DFT results

With PBEsol+DMFT, we obtain for PdNi2Ga (P4/mmm, no. 123) a γ_el of 25.824 mJ/(mol K²).
Calculations on TiPd3Au2 (Cmmm, no. 65) with PBEsol+DMFT yield a γ_el of 8.160 mJ/(mol K²).
Calculations on PdGeS4 (P2/m, no. 10) (at 4 GPa) with PBEsol+DMFT yield a γ_el of 0.828 mJ/(mol K²).
With PBEsol+DMFT, we obtain for HfIrCoAl(110) (F-43m, no. 216) (4.3 Å film) a γ_el of 7.804 mJ/(mol K²).
With PBEsol+DMFT, we obtain for Ni2AuIn4 (R-3m, no. 166) a γ_el of 8.820 mJ/(mol K²).
Calculations on Co8Pt (I4/mmm, no. 139) with PBEsol+DMFT yield a γ_el of 142.74 mJ/(mol K²).
Calculations on SrMn2N3 (Cmcm, no. 63) (-2.25% biaxial strain in the (010) plane, other dimensions held) with PBEsol+DMFT yield a γ_el of 22.104 mJ/(mol K²).
Calculations on CoWAs2 (P63/mmc, no. 194) (on the lattice of CoWP2) with PBEsol+DMFT yield a γ_el of 5.028 mJ/(mol K²).